First-principles data

crystal; space group; case; theory; remark; result
CdZn2S3; Cc; Cr on Zn's site, site 4a at 0.0 0.25 0.5, in the growth that favours it most; r2SCAN with HSE06 band edges; -; defect formation enthalpy with the Fermi energy at midgap 0.89 eV
tetragonal Sn3AgPd4Sr2; P-4m2; -; DFT-r2SCAN; -; "distance between the nearest palladium and tin atoms 2.63 Å; distance between the nearest palladium and silver atoms 2.72 Å; distance between the nearest strontium and palladium atoms 3.47 Å"
tetragonal InGaSb2(100) [zincblende (110)]/tetragonal AlInP2(112) [zincblende (110)] heterojunction; -; -; r2SCAN+rVV10 with HSE06 band edges; -; "VBM of InGaSb2 relative to AlInP2 0.73 eV; CBM of InGaSb2 relative to AlInP2 -1.35 eV"
CsTlNiSe2; Imm2; -; DFT-HSE06; -; formation energy -0.7 eV/atom
monoclinic ZrO2; P21/c; Sc on Zr's site next to Sc on Zr's site; DFT-HSE06; -; "metastable (0/-) thermodynamic transition level above the valence band edge 1.60 eV; metastable (0/-) thermodynamic transition level below the conduction band edge 3.61 eV; metastable (-/2-) thermodynamic transition level above the valence band edge 0.94 eV; metastable (-/2-) thermodynamic transition level below the conduction band edge 4.27 eV"
wurtzite AlN; P6_3mc; lithium atom occupying an aluminum lattice site next to a lithium atom occupying an aluminum lattice site (Li_Al–Li_Al); DFT-HSE06; "the host may rearrange around Li_Al–Li_Al(0); Li_Al–Li_Al can rearrange into a lower defect"; "binding energy of the complex (energy released on pairing) for EF at the VBM 0.06 eV; binding energy of the complex (energy released on pairing) for neutral pair from neutral constituents 1.01 eV"
tetragonal Al2PtNi2CoMn2; P-4m2; -; DFT-r2SCAN; -; "3d orbital population per Mn atom (occupied states) 5.6; band center ε_3d − EF of occupied Mn states -2.92 eV; 3d orbital population per Co atom (occupied states) 7.9; band center ε_3d − EF of occupied Co states -2.35 eV; 3d orbital population per Ni atom (occupied states) 8.8; band center ε_3d − EF of occupied Ni states -2.61 eV"
trigonal CuYTe2; P3m1; magnesium atom occupying a copper lattice site (Mg_Cu); r2SCAN+rVV10 with HSE06 band edges; -; "(+/0) thermodynamic transition level above the valence band edge 1.10 eV; (+/0) thermodynamic transition level below the conduction band edge 0.03 eV"
Pd3PtAg2; P21/m; -; DFT-r2SCAN; -; "imaginary dielectric function ε2 (interband only) at 3 eV 9.8; imaginary dielectric function ε2 (interband only) at 5 eV 5.0"
3C-SiC(110) covered by Ti5Si3; -; -; DFT-r2SCAN; -; specific interfacial energy 2.03 J/m^2
rhombohedral Pb3Mg2S5; R-3m; -; DFT-r2SCAN; -; lowest zone-center optical phonon frequency (negative if imaginary) 37.06 1/cm
triclinic FeAgLaCaO6; P1; -; r2SCAN+U; -; "3d orbital population per Fe atom (occupied states) 5.6; band center ε_3d − E_VBM of occupied Fe states -5.59 eV; 2p orbital population per O atom (occupied states) 5.0; band center ε_2p − E_VBM of occupied O states -2.39 eV"